According to PBE, PdSn (Pm-3m, #221) has a formation energy from the elements of -0.35 eV per atom.
According to r2SCAN, Pd2TeSe6 (R-3, #148) (wavelength: 633, thickness: 10) has a b* value of 4, a C* (CIE L*C*h) of 5, a flat-surface solar absorptance of 23 %, a T_vis (daylight, 10 nm thick film) of 17 %, a width of the photon-energy interval showing hyperbolic behaviour of 0.00 eV and a ΔR between polarizations at 633 nm of 4 points.
According to r2SCAN, C11b NbSi2 has a density of 5.63 g/cm³, an energy relative to the most stable decomposition products of 116 meV/atom, a cohesive energy E_c of 5.68 eV per atom and a DOS(E_F) of 0.28 per eV per atom. Experimentally, NbSi2 (hexagonal, P6222) has a density of 5.45 g/cm³.
According to r2SCAN+rVV10, Pm2Ac3AsS3 (P3m1, #156) has a formation energy from the elements of -1.94 eV per atom.
At the rev-vdW-DF2 level, Ge5Sb2Se8 (Cm, #8) shows a net magnetization of 0.00 μB/atom.
According to DD-RSH-CAM with spin-orbit coupling, TlCl (Pm-3m, #221) has a computed band gap E_g of 2.78 eV. Experimentally, it has a band gap of 3.22 eV (indirect).
At the PBE+D3(BJ) level, a freestanding sheet of ordered In0.5Ga0.5S (double layer, interlayer rotation 180°, S at the Ga top site) shows a binding energy per unit area between the two layers of 0.281 J/m².
According to r2SCAN, Sc5Si3 (P63/mcm) has a density of 3.27 g/cm³, an energy relative to the most stable decomposition products of -90 meV/atom, a cohesive energy E_c of 5.08 eV per atom and a DOS(E_F) of 0.60 per eV per atom. In the lab, it shows a density of 3.3 g/cm³ (Mn5Si3 type).
At the r2SCAN with independent particles and G0W0's gap, at long wavelengths level, AgMgF5 (C2/c, #15) (gap: G0W0, wavelength: 589, thickness: 500) shows an independent-particle refractive index in the long-wavelength limit of 1.63 and a zero-frequency birefringence at the independent-particle level of 0.318.
According to r2SCAN+rVV10, PbBi2O4 (Cmcm) has a computed band gap E_g of 1.33 eV.
According to r2SCAN+rVV10, SnICl (Pnma, #62) has a lowest optical phonon frequency at Γ of 21 cm^-1, a wavenumber of the highest vibrational mode at the Brillouin zone center with TO–LO splitting of 248 cm^-1 and a mean polar phonon frequency of 48 cm^-1.
According to r2SCAN, TlTa2Se4 (Imm2, #44) has a lowest Drude plasma frequency in any crystal direction of 0.40 eV, a maximum plasma frequency over all directions of 2.72 eV, a v_F (rms) of 3.44 10⁵ m/s, a resistivity scaling figure of merit ρ_0 × λ of 37.8 10⁻¹⁶ Ω m², a minimum ρλ over the transport axes of 23.1 10⁻¹⁶ Ω m² and a signed spin polarisation of the current (majority +, minority −) of 0.0 %.
At the SevenNet-0+D3(BJ) (machine-learned potential) level, a sheet of Ga4SeS3 (Cm) (3 layers) shows a cleavage energy of 0.30 J/m².
According to r2SCAN, YTe (P6_3/mmc, #194) has a formation energy from the elements of -1.54 eV per atom.
At the derived from G0W0 from HSE06 level, K3Ba(C2)(CN)3 (Amm2, #38) shows a ΔE_g (G₀W₀ − HSE06) of 2.08 eV.
At the r2SCAN+rVV10 level, ordered Cs3PoBr0.5Cl0.5 (P4mm, #99) shows a density of 4.31 g/cm³ and a cohesive energy E_c of 2.76 eV per atom.